Ce2NiN2 [I4/mmm, No. 139]; r2SCAN; closest Ni–N contact distance 1.88 Å; closest Ce–N contact distance 2.33 Å
La2Pt3InSi4 [P-4m2]; r2SCAN; total DOS at the Fermi energy calculated with SOC 0.30 per eV per atom
Li5ReO6 [C2/m], interstitial H; r2SCAN with HSE06 band edges (remark: further charges may be stable); number of unpaired electrons (q = +1) 0.00; number of unpaired electrons (q = 0) 1
CsTc(SO4)2 [P-3, No. 147]; r2SCAN; calculated band gap E_g 0.71 eV
CoTe2 [P-3m1]; r2SCAN+rVV10; elastic shear modulus 24.7 GPa; Young's modulus (Y) 64.3 GPa; Poisson's ratio 0.30; ρ 7.74 g/cm³; modulus of hydrostatic compression 47.5 GPa; universal anisotropic index 2.0; vs measured: CoTe2 (marcasite, Pnnm): density 8 g/cm³ (from X-ray cell)
CuMnTe4O10 [P42/nbc, No. 133]; r2SCAN+U; calculated slope of the minimum direct gap vs. ln(V/V_0) -0.88 eV; logarithmic volume derivative of the magnetic moment 0.03; modulus of hydrostatic compression 49.4 GPa
Fr2NaCrCl6 [Fm-3m]; r2SCAN+U+rVV10; splitting between the top valence band and the next same-spin band 0.00 eV
amorphous Ge27Se50S23; r2SCAN with HSE06's shift (remark: a learned potential made the glass); index of refraction (n) for 1550 nm light 2.284